DFT results

According to r²SCAN, orthorhombic Ca6Ga2Sb (space group Immm) has a plasma frequency of 1.95 eV, a rms Fermi velocity of 3.17 ×10⁵ m/s, a resistivity times mean free path of 47.8 ×10⁻¹⁶ Ω m², a lowest plasma frequency of 1.31 eV, a highest plasma frequency of 2.69 eV and a resistivity times mean free path along best axis of 31.3 ×10⁻¹⁶ Ω m². At the r²SCAN level, rhombohedral Ni3Cu2 (space group R-3m) shows a plasma frequency of 5.40 eV, a rms Fermi velocity of 4.50 ×10⁵ m/s, a resistivity times mean free path of 8.11 ×10⁻¹⁶ Ω m², a lowest plasma frequency of 4.17 eV, a highest plasma frequency of 5.92 eV and a resistivity times mean free path along best axis of 6.65 ×10⁻¹⁶ Ω m². According to r²SCAN, PtAl4Ge (space group P4/mmm) has a plasma frequency of 4.01 eV, a rms Fermi velocity of 7.84 ×10⁵ m/s, a resistivity times mean free path of 26.4 ×10⁻¹⁶ Ω m², a lowest plasma frequency of 3.91 eV, a highest plasma frequency of 4.06 eV and a resistivity times mean free path along best axis of 25.4 ×10⁻¹⁶ Ω m². At the r²SCAN level, MgMn5Rh6 (space group Immm) shows a plasma frequency of 3.34 eV, a rms Fermi velocity of 2.98 ×10⁵ m/s, a resistivity times mean free path of 15.2 ×10⁻¹⁶ Ω m², a lowest plasma frequency of 1.87 eV, a highest plasma frequency of 4.45 eV and a resistivity times mean free path along best axis of 8.92 ×10⁻¹⁶ Ω m². At the r²SCAN level, monoclinic Hf2V4Ga3C3 (space group C2/c) shows a plasma frequency of 2.12 eV, a rms Fermi velocity of 2.20 ×10⁵ m/s, a resistivity times mean free path of 27.1 ×10⁻¹⁶ Ω m², a lowest plasma frequency of 1.50 eV, a highest plasma frequency of 2.48 eV and a resistivity times mean free path along best axis of 21.3 ×10⁻¹⁶ Ω m². At the r²SCAN level, hexagonal Y3Sc3IrTe2 (space group P-62m) shows a plasma frequency of 1.85 eV, a rms Fermi velocity of 2.12 ×10⁵ m/s, a resistivity times mean free path of 34.1 ×10⁻¹⁶ Ω m², a lowest plasma frequency of 1.40 eV, a highest plasma frequency of 2.52 eV and a resistivity times mean free path along best axis of 18.6 ×10⁻¹⁶ Ω m². According to r²SCAN, monoclinic Yb5Co4Si14 (space group P2_1/c) has a plasma frequency of 0.86 eV, a rms Fermi velocity of 0.83 ×10⁵ m/s, a resistivity times mean free path of 71.2 ×10⁻¹⁶ Ω m², a lowest plasma frequency of 0.38 eV, a highest plasma frequency of 1.18 eV and a resistivity times mean free path along best axis of 45.8 ×10⁻¹⁶ Ω m². According to r²SCAN, trigonal SrMgPd2Si2 (space group P-3m1) has a plasma frequency of 5.40 eV, a rms Fermi velocity of 7.45 ×10⁵ m/s, a resistivity times mean free path of 13.5 ×10⁻¹⁶ Ω m², a lowest plasma frequency of 1.73 eV, a highest plasma frequency of 6.50 eV and a resistivity times mean free path along best axis of 9.57 ×10⁻¹⁶ Ω m².